Calculated properties

| compound | symmetry | method | K<sub>0</sub> [GPa] |
|---|---|---|---|
| Ta<sub>3</sub>V | No. 225 | PET-OMAD-S (machine-learned potential) | 171 |
| ordered Sn<sub>0.875</sub>Ge<sub>0.125</sub> | No. 215 | GGA-PBEsol | 44 |
| Ag<sub>3</sub>Rh | No. 221 | PET-OMAD-S (machine-learned potential) | 146 |
| Tl<sub>4</sub>Pb<sub>3</sub>Se<sub>5</sub> | No. 166 | r2SCAN+rVV10 | 30 |
| Ru<sub>4</sub>Pt<sub>4</sub>Sb | No. 141 | r²SCAN | 234 |
| HgZn2Te3 | I-4m2 | PET-OMat-S (machine-learned potential) | 39 |
| lithium thiogallate | No. 122 | PET-OMAD-S (machine-learned potential) | 45 |
| Ho<sub>2</sub>Ir<sub>5</sub>B<sub>2</sub> | No. 166 | GGA-PBE | 219 |